## 3C-SiC, doped with 10^19 cm⁻³ Al, grown at 1800 °C with anion share 0.5 and 10^−1 bar of hydrogen, annealed at 1200 °C
HSE06 defect energies in mass action results
remark: hydrogen from H2 or its compound with the anion, whichever gives it the lower chemical potential; in holes, at the solubility limit
base-10 logarithm of the doping limit per cm³: 19.73

## WSe$_2$ grown at 600 °C (anion share 0.7) with Ta at a doping level of 10^18 cm⁻³
VASP (PBEsol with hybrid band edges) results
remark: in holes, at the solubility limit
base-10 logarithm of the doping limit per cm³: 19.82

## BP, doped with 10^19.05 cm⁻³ Be, grown at 1100 °C with anion share 0.4
VASP (PBEsol with hybrid band edges) results
remark: in holes, at the solubility limit
base-10 logarithm of the doping limit per cm³: 18.79

## germanium containing 10^20.5 gallium atoms per cm³ as grown in a 10^0 bar hydrogen ambient at 750 °C
VASP (PBEsol with hybrid band edges) results
remark: in holes, at the solubility limit
base-10 logarithm of the doping limit per cm³: 20.54

## SnO grown at 400 °C (anion share 1) with Li at a doping level of 10^17 cm⁻³
Our DFT code (r2SCAN) results
remark: in holes, at the solubility limit
base-10 logarithm of the doping limit per cm³: 19.66

## GaAs, doped with 10^19.28 cm⁻³ Be, grown at 550 °C with anion share 0.7 and 10^0 bar of hydrogen
Our DFT code (r2SCAN) results
remark: in holes, at the solubility limit
base-10 logarithm of the doping limit per cm³: 20.22

## InAs grown at 900 °C (anion share 0.5) with Be at a doping level of 10^18.85 cm⁻³
VASP (PBEsol) results
remark: in holes, at the solubility limit
base-10 logarithm of the doping limit per cm³: 20.28

## BAs grown at 900 °C (anion share 1) with Be at a doping level of 10^19 cm⁻³
VASP (PBEsol with hybrid band edges) results
remark: in holes, at the solubility limit
base-10 logarithm of the doping limit per cm³: 19.22